DFT results

SevenNet-0 (machine-learned potential) run on TaNbC2 (space group P-6m2) finished: volume of the unit cell = 53.12 Å³, number of formula units Z = 1
r2SCAN meta-GGA run on GaAlIn6Te8 (space group Amm2) finished: volume of the unit cell = 1054 Å³, number of atoms in the cell = 32
r2SCAN meta-GGA run on Ag2CuCa3 (space group Pnma) finished: volume of the unit cell = 625.9 Å³, number of formula units Z = 4, volume per atom = 26.08 Å³
DFT-LDA run on SnSiGe2 (space group Pmm2) finished: volume of the unit cell = 96.81 Å³, number of formula units Z = 1
HSE06 hybrid DFT run on CuAlSi2As4 (space group Pc) finished: volume of the unit cell = 338.9 Å³, number of atoms in the cell = 16, volume per atom = 21.18 Å³
DFT (PBEsol) run on La4GeP (space group P4/mmm) finished: volume of the unit cell (Z = 1) = 175.7 Å³
DFT (PBE) run on ZnMgO2 (space group Pm) finished: volume of the unit cell = 196.4 Å³, number of formula units Z = 4
DFT (PBEsol) run on HgZn4SeS3Te (space group Pm) finished: volume of the unit cell (20 atoms) = 450.9 Å³
SevenNet-0 (machine-learned potential) run on MoNbSiC (space group P-6m2) finished: volume of the unit cell (8 atoms) = 108.5 Å³
DFT (PBEsol) run on BiAgF4 (space group Pmn2_1) finished: volume of the unit cell (Z = 2) = 170.0 Å³
r²SCAN+SOC run on NbTiSiC (space group P6_3mc) finished: volume of the unit cell (8 atoms) = 106.6 Å³
r²SCAN+U run on VGdO3 (space group Pc) finished: volume of the unit cell (Z = 2) = 120.0 Å³
PET-OMat-S+D3(BJ) (machine-learned potential) run on Zn5S3Se2 (space group R3m) finished: volume of the unit cell (hexagonal axes, 30 atoms) = 621.7 Å³
r²SCAN+SOC run on HfTiNb2Ge2 (space group I4mm) finished: volume of the unit cell (12 atoms) = 211.5 Å³
HSEsol run on In2Cu4TiZr (space group P4/mmm) finished: volume of the unit cell = 122.1 Å³, number of formula units Z = 1
PET-OMAD-S (machine-learned potential) run on gallium vanadate (space group F-43m) finished: volume of the unit cell = 534.4 Å³, number of atoms in the cell = 24, volume per atom = 22.27 Å³
SevenNet-l3i5 (machine-learned potential) run on Al3Co2Mn (space group P4/mmm) finished: volume of the unit cell = 73.68 Å³, number of atoms in the cell = 6
PBE+U run on VMnRbO4 (space group R-3) finished: volume of the unit cell (hexagonal axes) = 734.6 Å³, number of formula units Z = 6
DFT-LDA run on Ge9Si (space group R3m) finished: volume of the unit cell (hexagonal axes) = 660.7 Å³, number of formula units Z = 3, volume per atom = 22.02 Å³
PET-OMat-S (machine-learned potential) run on ω-niobium metal (space group P6/mmm) finished: volume of the unit cell = 56.13 Å³, number of atoms in the cell = 3
r2SCAN meta-GGA run on SnRb4Si2Te6 (space group C2) finished: volume of the unit cell (Z = 2) = 1017 Å³
DFT (PBEsol) run on lithium scandium tetrafluoride (space group R-3m) finished: volume of the unit cell (hexagonal axes, Z = 3) = 198.0 Å³, volume per atom = 11.00 Å³
r2SCAN meta-GGA run on CuCo2Ta (space group Fm-3m) finished: volume of the unit cell = 194.7 Å³, number of atoms in the cell = 16
r2SCAN meta-GGA run on Al2Cu3Y2 (space group C2/m) finished: volume of the unit cell = 254.6 Å³, number of atoms in the cell = 14
DFT (PBEsol) run on Sn4PdCa (space group Cmcm) finished: volume of the unit cell = 583.2 Å³, number of formula units Z = 4
r²SCAN+rVV10 run on C10H16Ag2I4N4 (space group P-1) finished: volume of the unit cell (36 atoms) = 475.2 Å³, volume per atom = 13.20 Å³
SevenNet-0 (machine-learned potential) run on ZnFeHf4 (space group P4/mmm) finished: volume of the unit cell (Z = 1) = 113.1 Å³, volume per atom = 18.85 Å³
PET-MAD-S 1.6 (machine-learned potential) run on CdGeNAs (space group P3m1) finished: volume of the unit cell (Z = 1) = 77.85 Å³, volume per atom = 19.46 Å³
r²SCAN+D3(BJ)-ATM run on Ga4InSb2P3 (space group Cm) finished: volume of the unit cell = 483.5 Å³, number of formula units Z = 2, volume per atom = 24.17 Å³
r²SCAN+rVV10 run on bismuth(III) selenide (space group P6_3/m) finished: volume of the unit cell = 913.5 Å³, number of atoms in the cell = 30
DFT (PBEsol) run on In3AgNi2 (space group Cmmm) finished: volume of the unit cell (12 atoms) = 220.4 Å³
r²SCAN+D3(BJ) run on PtBr2ClI (space group C2/m) finished: volume of the unit cell (20 atoms) = 542.8 Å³